CsRb2UF8 (I-4m2) by r2SCAN+U → calculated band-gap energy 1.71 eV
Ca-Mn-Sn compound CaMnSn (#129) by r2SCAN meta-GGA → electric field gradient Vzz at Ca 0.34 ×10²¹ V/m², η of the EFG at Ca 0.00, magnitude of e²qQ/h at the Ca site 0.331 MHz, maximum calcium nuclear quadrupole resonance (NQR) frequency 0.071 MHz, electric field gradient Vzz at Mn 0.47 ×10²¹ V/m², η of the EFG at Mn 0.00